Computed values

r2SCAN+U run on Ce6TaO12 in R-3 finished: modulus of the Ce atomic spin moment with SO coupling = 0.77 Bohr magnetons, net spin magnetisation including spin-orbit coupling = 4.94 μB per formula unit
r²SCAN run on CaCoHf2N4 in Cmcm finished: modulus of the Co atomic spin moment with SO coupling = 1.84 Bohr magnetons
r²SCAN run on monoclinic Tl2MnTi2S6 in C2/m, no. 12 finished: modulus of the Mn atomic spin moment with SO coupling = 4.21 Bohr magnetons, net spin magnetisation including spin-orbit coupling = 4.99 μB per formula unit
r²SCAN run on MgHf2ZrIr4 in R-3m finished: modulus of the Ir atomic spin moment with SO coupling = 0.33 Bohr magnetons, net spin magnetisation including spin-orbit coupling = 1.32 μB per formula unit
r2SCAN+rVV10 run on orthorhombic FrCuPaSe3 in Cmcm, no. 63 finished: modulus of the Pa atomic spin moment with SO coupling = 0.89 Bohr magnetons
r2SCAN+rVV10 run on orthorhombic Na3CaEu2BiSb2 in Amm2, no. 38 finished: modulus of the Eu atomic spin moment with SO coupling = 6.93 Bohr magnetons
r²SCAN run on CePa4O10 in I4/mmm finished: modulus of the Ce atomic spin moment with SO coupling = 0.82 Bohr magnetons, modulus of the Pa atomic spin moment with SO coupling = 0.01 Bohr magnetons
r2SCAN+U run on rhombohedral Rb6NpO6 in R-3, no. 148 finished: modulus of the Np atomic spin moment with SO coupling = 1.02 Bohr magnetons, net spin magnetisation including spin-orbit coupling = 0.95 μB per formula unit
r2SCAN+U+rVV10 run on triclinic K2NiI4 in P-1, no. 2 finished: modulus of the Ni atomic spin moment with SO coupling = 1.57 Bohr magnetons
r2SCAN+U run on triclinic Ca2TaVO6 in P-1, no. 2 finished: modulus of the V atomic spin moment with SO coupling = 1.48 Bohr magnetons
r2SCAN+rVV10 run on monoclinic TlGa2UBr8 in P2/m, no. 10 finished: modulus of the U atomic spin moment with SO coupling = 1.20 Bohr magnetons
r²SCAN run on cubic K2GdIrO6 in Fm-3m, no. 225 finished: modulus of the Gd atomic spin moment with SO coupling = 6.78 Bohr magnetons, modulus of the Ir atomic spin moment with SO coupling = 0.59 Bohr magnetons, net spin magnetisation including spin-orbit coupling = 5.34 μB per formula unit
r²SCAN run on trigonal Li3PuAs2 in P-3m1, no. 164 finished: modulus of the Pu atomic spin moment with SO coupling = 4.69 Bohr magnetons, net spin magnetisation including spin-orbit coupling = 4.85 μB per formula unit
r2SCAN+U+rVV10 run on trigonal MnPuI6 in P-31m, no. 162 finished: modulus of the Mn atomic spin moment with SO coupling = 4.58 Bohr magnetons, modulus of the Pu atomic spin moment with SO coupling = 4.14 Bohr magnetons
r2SCAN+U run on rhombohedral TlCeIn2Cl6 in R3, no. 146 finished: modulus of the Ce atomic spin moment with SO coupling = 0.98 Bohr magnetons, net spin magnetisation including spin-orbit coupling = 0.99 μB per formula unit
r2SCAN+rVV10 run on KAgPuCl5 in C2/c finished: modulus of the Pu atomic spin moment with SO coupling = 4.54 Bohr magnetons, net spin magnetisation including spin-orbit coupling = 4.86 μB per formula unit
r²SCAN run on orthorhombic Yb3B5O12 in Pmna, no. 53 finished: modulus of the Yb atomic spin moment with SO coupling = 0.85 Bohr magnetons, net spin magnetisation including spin-orbit coupling = 2.74 μB per formula unit
r2SCAN+rVV10 run on NaLiOsBr6 in P-31c finished: modulus of the Os atomic spin moment with SO coupling = 1.11 Bohr magnetons
r2SCAN+rVV10 run on triclinic OsHCl6 in P-1, no. 2 finished: modulus of the Os atomic spin moment with SO coupling = 1.41 Bohr magnetons
r²SCAN run on orthorhombic FePd14Pt in Amm2, no. 38 finished: modulus of the Fe atomic spin moment with SO coupling = 3.60 Bohr magnetons, modulus of the Pt atomic spin moment with SO coupling = 0.45 Bohr magnetons, net spin magnetisation including spin-orbit coupling = 8.64 μB per formula unit
r²SCAN run on monoclinic Li3Y2PaS6 in C2/m, no. 12 finished: modulus of the Pa atomic spin moment with SO coupling = 0.90 Bohr magnetons
r²SCAN run on Ag2BiF6 in Pmn21 finished: modulus of the Ag atomic spin moment with SO coupling = 0.32 Bohr magnetons
r2SCAN+U+rVV10 run on trigonal Mg2MnI6 in P-31m, no. 162 finished: modulus of the Mn atomic spin moment with SO coupling = 4.62 Bohr magnetons
r2SCAN+rVV10 run on monoclinic TlNpGeSe3 in P2_1/m, no. 11 finished: modulus of the Np atomic spin moment with SO coupling = 3.54 Bohr magnetons, net spin magnetisation including spin-orbit coupling = 3.85 μB per formula unit